Calculated properties

the (110) ScAu2Al surface [Fm-3m] was studied in r²SCAN, where its work function φ equals 3.99 eV.
Within HSE, CaAg2GeSe4 [Pmn21] is found to have a theoretical band gap Eg of 1.89 eV.
A sheet of HfTi2Se6 [P-31m] (1 layer) was studied in rVV10, where its density of states N(E) averaged over approximately EF ± 0.2 eV equals 0.305 states/eV per atom.
Within r²SCAN+rVV10, (NH4)2HPO4 [P21/c] is found to have a theoretical band gap Eg of 5.53 eV.
the (11-20) Cd3Zn2S2Se3 surface [R3m] (8.2 Å film) was studied in GGA-PBEsol, where its surface ionization potential equals 5.83 eV.
Within r²SCAN+rVV10 shifted to the HSE06 gap, C10H14N4S2 [P21/c] is found to have a RI at 589 nm (along a) of 1.75, a refractive index at 589 nm for light polarized along b of 1.76 and an index of refraction at 589 nm for light polarized perpendicular to the ab-plane of 2.02.
Within r²SCAN, Ti3Ni7 [P-1] is found to have a cell volume per atom of 11.9 Å³/atom.
Within r²SCAN with HSE06 band edges, a H_i center in Mo2O4(P2O7) [Pnma] is found to have an unpaired-electron count n_unp at a net charge of +1 of 0.00 and an unpaired-electron count n_unp at a net charge of 0 of 1.
Fr2LiIr(CN)6 [Fm-3m] was studied in r²SCAN, where its formation energy from the elements equals -0.31 eV per atom.
Cs3SrCr2Br9 [P-3m1] was studied in r²SCAN+U+rVV10, where its cell volume per atom equals 33.0 Å³/atom.
Within r²SCAN, RbCd(CO3)F [P-6m2] is found to have an electron mass m* in the basal (ab) plane of 0.40 m_0 and an electron mass parallel to the c-axis of 0.51 m_0.
PdPt9Sn2 [P4/mmm] was studied in r²SCAN, where its PDOS(EF) of palladium 4d orbitals per eV per atom of Pd equals 1.33, its PDOS(EF) of platinum 5d orbitals per eV per atom of Pt equals 1.01, its PDOS(EF) of tin 5s orbitals per eV per atom of Sn equals 0.16 and its PDOS(EF) of tin 5p orbitals per eV per atom of Sn equals 0.19.
Within r²SCAN+rVV10, LiGeBr3 [R3c] is found to have an energy above hull (E_hull) of 17 meV per atom, an atomisation energy per atom of 3.04 eV per atom and a density ρ of 3.84 g/cm3.
Within r²SCAN, tolovkite (IrSbS) [P213] is found to have a static dielectric constant ε0 of 18.8.
Within r²SCAN, Sc4IrGa12 [Im-3m] is found to have a density ρ of 6.97 g/cm3, a ΔE vs. competing phases of 14 meV per atom, an atomisation energy per atom of 3.93 eV per atom and a density of states at the Fermi energy of 0.27 per eV per atom.
The (11-20) surface of KAs4O6(N3) [P6/mmm] (top layer half a plane of O, then KAs4O2N3, from the bulk band edges) was studied in HSE, where its surface ionization potential equals 5.45 eV.